SrFe3O5 in Cmcm by r2SCAN+U → cell volume V 406.4 Å³, number of formula units Z 4, volume per atom 11.29 Å³
ordered AlP0.75Sb0.25 in Pmm2 by GFN1-xTB (tight binding) → cell volume V (8 atoms) 176.8 Å³, volume per atom 22.10 Å³
HfCo2Au in P4/mmm by BEEF-vdW → cell volume V 58.30 Å³, number of formula units Z 1
MnIn2 in P4/mmm by DFT (r2SCAN) → cell volume V (3 atoms) 68.26 Å³, volume per atom 22.75 Å³
Sc2Mg2Rh in I4/mmm by DFT (r2SCAN) → cell volume V (Z = 2) 205.1 Å³
Ac4Se3STe2 in Cm by PET-MAD-S 1.6 (machine-learned potential) → cell volume V 711.2 Å³, number of formula units Z 2, volume per atom 35.56 Å³
Sm7Ag33In8 in R3m by DFT (r2SCAN) → cell volume V (hexagonal axes, Z = 3) 2922 Å³
RbCoNiAl9 in P-6m2 by DFT (r2SCAN) → cell volume V 213.7 Å³, number of formula units Z 1